{"formula": "BeP2", "sg": "C2/c", "xc": "derived from a search for surface states (r²SCAN)", "remark": "may differ on a face or cut of like energy", "semi-local surface gap normalised to the bulk value, Eg,surf/Eg,bulk [%]": 98}
{"formula": "As4Se4", "sg": "P21/c", "xc": "derived from a search for surface states (r²SCAN)", "remark": "may differ on a face or cut of like energy", "semi-local surface gap normalised to the bulk value, Eg,surf/Eg,bulk [%]": 100}